First-principles data

Formula & Symmetry & Case & Theory & Remark & Result \\
\hline
Sr$_{2}$Ca$_{2}$Bi$_{2}$O & I4/mmm, No. 139 & - & HSE06 with spin–orbit coupling & - & undoped Seebeck coefficient at 600 K -43 μV/K; undoped Seebeck coefficient at 900 K -24 μV/K \\
K$_{2}$ZrH$_{6}$ & Ama2, No. 40 & - & r²SCAN & - & main component V$_{zz}$ of the EFG tensor at K 3.40 ×10²¹ V/m²; electric field gradient asymmetry η at the potassium nucleus 0.54; K NQCC (absolute value) 4.96 MHz; highest ν$_{NQR}$(K) 2.60 MHz; main component V$_{zz}$ of the EFG tensor at Zr 5.69 ×10²¹ V/m²; electric field gradient asymmetry η at the zirconium nucleus 0.62 \\
Zr$_{6}$RuTe$_{2}$ & P31m, No. 157 & Cl incorporated on the Te sublattice, 1 in 6 & GGA-PBEsol & - & electronic density of states near the Fermi level (within about 0.4 eV) 0.827 states/eV per atom \\
Cd$_{2}$P$_{6}$O$_{17}$ & P2$_{1}$/c, No. 14 & C incorporated on the O sublattice, site 2a at 0 0 0 & DD-RSH-CAM & By its imaginary polar vibration the perfect crystal would distort at 0 K, and these numbers are for the undistorted form & double donor level (2+/+) above E$_{v}$ 3.01 eV; double donor level (2+/+) below E$_{c}$ 6.55 eV; donor level (+/0) above E$_{v}$ 3.26 eV; donor level (+/0) below E$_{c}$ 6.30 eV; acceptor level (0/-) above E$_{v}$ 6.00 eV; acceptor level (0/-) below E$_{c}$ 3.56 eV \\
Tl$_{2}$Y$_{2}$Te$_{3}$S & P3m1, No. 156 & - & r2SCAN shifted to the HSE06 gap with spin–orbit coupling & - & calculated absorption onset energy minus bandgap 1.50 eV; photon energy at which the direct absorption coefficient reaches 10 μm⁻¹ 2.69 eV; direct absorption coefficient at 589 nm 0.00 per μm; photovoltaic efficiency limit of a 0.5 μm film from direct optical transitions 4.2 % \\
luzonite-type InGa$_{3}$P$_{4}$ & - & interstitial H & HSE & - & transition level (+/-) above E$_{v}$ 1.37 eV; transition level (+/-) below E$_{c}$ 0.67 eV \\
Ni$_{3}$Cu & Pmmm, No. 47 & - & r²SCAN & - & calculated VBM–CBM gap 0.00 eV \\
BiIn$_{2}$Te$_{4}$ & P4/nnc, No. 126 & CB electrons & r2SCAN with spin–orbit coupling & The undoped crystal's own electrons and holes change the coefficient by 10 μV/K or more up to 10¹⁸ per cm³ at 600 K and up to 10¹⁹ at 900 K, and the second set's often at heavier doping and lower temperature too. Those values, of which some even have their sign reversed, hang on the gap, and on giving electrons and holes the same relaxation time. r2SCAN usually makes a gap too narrow. HSE06 gives these bands a gap of 1.17 eV & maximum PF/τ at 300 K 5.5 ×10¹⁰ W/(m K² s); maximum PF/τ at 600 K 6.4 ×10¹⁰ W/(m K² s); maximum PF/τ at 900 K 7.8 ×10¹⁰ W/(m K² s) \\
Sn(NH2)2F2 & C2/m & - & r2SCAN+rVV10 shifted to the HSE06 gap & - & index of refraction for c-polarized light (589 nm) 1.62; n(589 nm) for E ⊥ bc 1.64; refractive index along the b axis at 589 nm 1.74 \\
palmierite-type Ba$_{3}$Nb$_{2}$O$_{8}$ & - & - & r²SCAN & - & volumetric mass density 5.32 g/cm³; decomposition energy (negative if stable) 24 meV per atom; cohesive energy (E$_{coh}$) 6.37 eV atom⁻¹ \\
GaSbSe & P3m1, No. 156 & - & r2SCAN+D4 & - & rigidity modulus 22 GPa; elastic modulus (E) 57 GPa \\
CoMn$_{2}$(PO$_{4}$)$_{3}$ & P-1, No. 2 & - & r2SCAN+U & - & E$_{hull}$ 34 meV per atom; volumetric mass density 3.57 g/cm³ \\
PrOsPO & P4/nmm, No. 129 & - & r²SCAN & - & L* 71; CIELAB a* -3; b* coordinate in CIELAB colour space 8; C* (CIELAB color) 9 \\
TiSnF$_{6}$ & C2/c, No. 15 & CB electrons & HSE06 with spin–orbit coupling & The electrons are so heavy that they may hop rather than move in bands, which the calculation assumes & maximum PF/τ at 300 K 4.0 ×10¹⁰ W/(m K² s); maximum PF/τ at 600 K 4.5 ×10¹⁰ W/(m K² s) \\
La$_{2}$VIr$_{4}$Si$_{3}$ & P-4m2, No. 115 & - & r²SCAN & - & La-5d N(E$_{F}$) per eV per La atom 0.49; La-4f N(E$_{F}$) per eV per La atom 0.078; V-3d N(E$_{F}$) per eV per V atom 0.89; Ir-5d N(E$_{F}$) per eV per Ir atom 0.26; Si-3p N(E$_{F}$) per eV per Si atom 0.27 \\
ZrZnSb$_{2}$ & Amm2, No. 38 & - & r²SCAN & - & ρλ figure of merit along the worst transport axis 18.1 ×10⁻¹⁶ Ω m² \\
Cu$_{2}$CdSiTe$_{2}$Se$_{2}$ & Fmm2, No. 42 & vacant Cu site, in the growth that favours it most & r2SCAN+rVV10 with HSE06 band edges & - & formation energy at the VBM for charge state 0 0.51 eV; formation energy at the VBM for charge state -1 0.55 eV \\
Ni$_{14}$IrPt & Amm2, No. 38 & - & r²SCAN & - & calculated VBM–CBM gap 0.00 eV \\
MnTl$_{12}$ & Im-3, No. 204 & - & PBEsol+SOC & - & net spin moment 0.30 Bohr magnetons per atom \\
KAgAu$_{2}$F$_{8}$ & I-4, No. 82 & - & HSE & - & calculated VBM–CBM gap 3.05 eV \\
Ba$_{2}$MnMoO$_{6}$ & R-3m, No. 166 & - & r2SCAN+U & - & CBM effective mass 1.80 m0 \\
Ni$_{2}$Be$_{2}$P & I4mm, No. 107 & (101) face, no spin & r²SCAN & - & surface energy per unit area 1.20 J/m² \\
4H-SiC(000-1) contacted by Zr$_{2}$Si & - & - & r²SCAN & - & interfacial energy σ 1.66 J/m² \\
calcite-type ScBO3 & R-3c & C on O's site & HSE & - & transition level (4+/3+) above E$_{v}$ 1.45 eV; transition level (4+/3+) below E$_{c}$ 4.85 eV; triple donor level (3+/2+) above E$_{v}$ 1.96 eV; triple donor level (3+/2+) below E$_{c}$ 4.34 eV; double donor level (2+/+) above E$_{v}$ 3.17 eV; double donor level (2+/+) below E$_{c}$ 3.13 eV \\